Q: What does r²SCAN with spin–orbit coupling give for Y2CoRh (space group P4/mmm)?
A: The orbital magnetic moment of cobalt with spins along c is 0.051 Bohr magnetons and the local orbital moment on Co for spin quantisation along the a axis is 0.053 Bohr magnetons.

Task: estimate the r²SCAN with spin–orbit coupling result for CaMg2Co9 (space group R-3m).
Answer: local orbital moment on Ca for spin quantisation along the a axis -0.002 Bohr magnetons

Task: estimate the r²SCAN with spin–orbit coupling result for Ti2FeCo3 (space group R-3m).
Answer: orbital magnetic moment of cobalt with spins along c 0.079 Bohr magnetons, local orbital moment on Fe for spin quantisation along the a axis 0.048 Bohr magnetons and local orbital moment on Co for spin quantisation along the a axis 0.077 Bohr magnetons

Q: What does r²SCAN with spin–orbit coupling give for VFeCoNi (space group Pmmm)?
A: The Co orbital moment for magnetization along the b axis is 0.048 Bohr magnetons and the Ni orbital moment for magnetization along the b axis is 0.000 Bohr magnetons.

Task: estimate the r²SCAN with spin–orbit coupling result for Nb2Mn3Pt (space group R-3m).
Answer: local orbital moment on Nb for spin quantisation along the a axis -0.001 Bohr magnetons and local orbital moment on Mn for spin quantisation along the a axis 0.026 Bohr magnetons

Task: estimate the r²SCAN with spin–orbit coupling result for Fe14CoGa (space group Cmmm).
Answer: orbital magnetic moment of cobalt with spins along c 0.065 Bohr magnetons and Co orbital moment for magnetization along the b axis 0.063 Bohr magnetons

Task: estimate the r²SCAN with spin–orbit coupling result for Y2Fe2Al (space group Immm).
Answer: local orbital moment on Y for spin quantisation along the a axis -0.001 Bohr magnetons

Task: estimate the r²SCAN with spin–orbit coupling result for SnV4S8 (space group F-43m).
Answer: orbital magnetic moment of vanadium with spins along c -0.021 Bohr magnetons and local orbital moment on V for spin quantisation along the a axis -0.025 Bohr magnetons

Q: What does r²SCAN with spin–orbit coupling give for Ag3FeF7 (space group Cm)?
A: The local orbital moment on Fe with [1 0 0.80] as the spin quantisation axis is 0.010 Bohr magnetons and the Fe orbital moment for magnetization along the b axis is 0.008 Bohr magnetons.

Task: estimate the r²SCAN with spin–orbit coupling result for CrRu3 (space group P63/mmc).
Answer: orbital magnetic moment of chromium with spins along c -0.004 Bohr magnetons and local orbital moment on Cr for spin quantisation along the a axis -0.001 Bohr magnetons

Q: What does r²SCAN with spin–orbit coupling give for TiPdP (space group Pnma)?
A: The local orbital moment on Pd for spin quantisation along the a axis is 0.004 Bohr magnetons, the orbital magnetic moment of titanium with spins along c is 0.000 Bohr magnetons and the orbital magnetic moment of palladium with spins along c is 0.004 Bohr magnetons.

Task: estimate the r²SCAN with spin–orbit coupling result for VCrIr2 (space group P4/mmm).
Answer: orbital magnetic moment of chromium with spins along c 0.037 Bohr magnetons and local orbital moment on Cr for spin quantisation along the a axis 0.036 Bohr magnetons

Q: What does r²SCAN with spin–orbit coupling give for CsK2CrO4 (space group I-42m)?
A: The orbital magnetic moment of chromium with spins along c is -0.002 Bohr magnetons and the local orbital moment on Cr for spin quantisation along the a axis is -0.019 Bohr magnetons.

Q: What does r²SCAN with spin–orbit coupling give for TiVRhGa (space group F-43m)?
A: The local orbital moment on Ti for spin quantisation along the a axis is 0.004 Bohr magnetons, the local orbital moment on V for spin quantisation along the a axis is -0.004 Bohr magnetons and the local orbital moment on Rh for spin quantisation along the a axis is -0.002 Bohr magnetons.

Task: estimate the r²SCAN with spin–orbit coupling result for Li2CrCl4 (space group C2/m).
Answer: local orbital moment on Cr with [−0.53 0 1] as the spin quantisation axis -0.027 Bohr magnetons

Task: estimate the r²SCAN with spin–orbit coupling result for Rb3V2F7 (space group I4/mmm).
Answer: orbital magnetic moment of vanadium with spins along c -0.026 Bohr magnetons and V orbital moment for magnetization along [1 −1 0] -0.026 Bohr magnetons

Task: estimate the r²SCAN with spin–orbit coupling result for NbMn2Ga5 (space group I4/mmm).
Answer: orbital magnetic moment of niobium with spins along c -0.005 Bohr magnetons and local orbital moment on Nb for spin quantisation along the a axis -0.005 Bohr magnetons

Task: estimate the r²SCAN with spin–orbit coupling result for TaCoPd (space group Cmcm).
Answer: orbital magnetic moment of cobalt with spins along c 0.079 Bohr magnetons, orbital magnetic moment of palladium with spins along c 0.005 Bohr magnetons, Ta orbital moment for magnetization along the b axis -0.011 Bohr magnetons, Co orbital moment for magnetization along the b axis 0.073 Bohr magnetons and Pd orbital moment for magnetization along the b axis 0.004 Bohr magnetons

Q: What does r²SCAN with spin–orbit coupling give for BaLaMnSnO6 (space group Cm)?
A: The local orbital moment on Mn with [0.79 0 1] as the spin quantisation axis is -0.025 Bohr magnetons.

Q: What does r²SCAN with spin–orbit coupling give for La2FeN2 (space group I4/mmm)?
A: The orbital magnetic moment of iron with spins along c is 0.057 Bohr magnetons and the local orbital moment on Fe for spin quantisation along the a axis is 0.036 Bohr magnetons.

Q: What does r²SCAN with spin–orbit coupling give for Sc2CrGaC (space group P4/mmm)?
A: The local orbital moment on Cr for spin quantisation along the a axis is -0.019 Bohr magnetons.

Q: What does r²SCAN with spin–orbit coupling give for MgHfCoNi (space group F-43m)?
A: The orbital magnetic moment of cobalt with spins along c is 0.061 Bohr magnetons, the orbital magnetic moment of nickel with spins along c is 0.033 Bohr magnetons, the local orbital moment on Co for spin quantisation along the a axis is 0.056 Bohr magnetons and the local orbital moment on Ni for spin quantisation along the a axis is 0.010 Bohr magnetons.

Task: estimate the r²SCAN with spin–orbit coupling result for Sc2Mg3Co2 (space group Cmmm).
Answer: Sc orbital moment for magnetization along the b axis -0.005 Bohr magnetons, Co orbital moment for magnetization along the b axis 0.058 Bohr magnetons, orbital magnetic moment of scandium with spins along c -0.004 Bohr magnetons and orbital magnetic moment of cobalt with spins along c 0.048 Bohr magnetons

Q: What does r²SCAN with spin–orbit coupling give for NaVF4 (space group P2_1/c)?
A: The V orbital moment for magnetization along the b axis is -0.041 Bohr magnetons.

Task: estimate the r²SCAN with spin–orbit coupling result for ZnMnCr4Se8 (space group F-43m).
Answer: local orbital moment on Mn for spin quantisation along the a axis 0.009 Bohr magnetons and local orbital moment on Cr for spin quantisation along the a axis -0.004 Bohr magnetons

Task: estimate the r²SCAN with spin–orbit coupling result for Fe3Pd12Pt (space group P4/mmm).
Answer: orbital magnetic moment of platinum with spins along c 0.086 Bohr magnetons and Pt orbital moment for magnetization along [110] 0.101 Bohr magnetons

Task: estimate the r²SCAN with spin–orbit coupling result for AgMn2Se4 (space group P2/m).
Answer: Ag orbital moment for magnetization along the b axis 0.008 Bohr magnetons

Q: What does r²SCAN with spin–orbit coupling give for TaFeNiRh (space group Pmmm)?
A: The local orbital moment on Ta for spin quantisation along the a axis is -0.027 Bohr magnetons and the Ta orbital moment for magnetization along the b axis is -0.029 Bohr magnetons.

Q: What does r²SCAN with spin–orbit coupling give for Mn8Co2C (space group Pmmm)?
A: The local orbital moment on Co for spin quantisation along the a axis is 0.048 Bohr magnetons and the Co orbital moment for magnetization along the b axis is 0.049 Bohr magnetons.